Computed values

r2SCAN+rVV10 gives Pnnm CrB4(101) on Fm-3m CaS(100) (remark: this method failed a lab check: work of separation) a work of separation W_sep of 0.812 J m-2.
r2SCAN+rVV10 gives germanium selenide (100) on phosphorus (010) a work of separation W_sep of 0.395 J m-2, a shortest interfacial contact distance of 3.47 angstrom and an interface dipole barrier of -0.0595 eV.
r2SCAN+rVV10 predicts that P-31c Ti6O(0001) on Fm-3m Li3Sb(111) (remark: this method failed a lab check: work of separation) has a work of separation W_sep of 1.36 J m-2.
r2SCAN+rVV10 predicts that palladium (001) on a Mg-terminated potassium magnesium fluoride (001) substrate (remark: this method failed a lab check: a work of adhesion's change between two substrates) has a work of separation W_sep of 0.63 J m-2, a W_ad (capped at 2γ_metal) of 0.63 J m-2 and a contact angle of 134 degrees.
r2SCAN+rVV10 gives calcium oxide (100) on Ca4As2O (001) a work of separation W_sep of 0.603 J m-2, a shortest interfacial contact distance of 2.40 angstrom and an interface dipole barrier of -1.23 eV.
r2SCAN+rVV10 predicts that P-6m2 LiPd(0001) on Pnna GeAsSe(001) (remark: this method failed a lab check: work of separation) has a work of separation W_sep of 1.47 J m-2.
r2SCAN+rVV10 predicts that P63/mmc Ti(0001) on Cmce P(010) (remark: this method failed a lab check: work of separation) has a work of separation W_sep of 3.43 J m-2.
r2SCAN+rVV10 gives strontium fluoride (111) on Sb2Te2Se (0001) a work of separation W_sep of 0.251 J m-2, a shortest interfacial contact distance of 3.65 angstrom and an interface dipole barrier of 0.128 eV.
r2SCAN+rVV10 predicts that Cmc21 Bi2SiO5(110) on P-43m Cu3TaS4(110) has a work of separation W_sep of 1.08 J m-2, a shortest interfacial contact distance of 1.91 angstrom and an interface dipole barrier of -0.58 eV.
r2SCAN+rVV10 gives Cu2MgSiS4 (010) on tetragonal zirconia (101) a work of separation W_sep of 0.86 J m-2, a shortest interfacial contact distance of 2.04 angstrom and an interface dipole barrier of 0.95 eV.
r2SCAN+rVV10 gives P63/mmc Ru(0001) on P6/mmm SrPd5(0001) a work of separation W_sep of 4.26 J m-2, a shortest interfacial contact distance of 2.69 angstrom and a contact potential difference (CPD) of 0.0467 eV.
r2SCAN+rVV10 predicts that lithium bromide (110) on niobium pentoxide (100) has a work of separation W_sep of 0.51 J m-2, a shortest interfacial contact distance of 1.91 angstrom and an interface dipole barrier of 0.59 eV.